First-principles data

Cd2BeMgTe4 (P3m1) by PBEsol+D3(BJ) → electron band mass 0.11 m_e
Sb2MoO6 (Aea2) by r²SCAN (remark: doubtful) → electron band mass 0.85 m_e
SnGa2ZnN4 (I-42m) by PBEsol → electron band mass 0.09 m_e
Nb2Mn4O9 (P-3c1) by r²SCAN+U → electron band mass 2.00 m_e